First-principles data

Y₂Pt₂Sn (Cmmm) by r2SCAN → reflectance (λ = 450 nm) 47 %, reflectance (λ = 550 nm) 52 %, reflectance (λ = 633 nm) 46 %, reflectance (λ = 650 nm) 45 %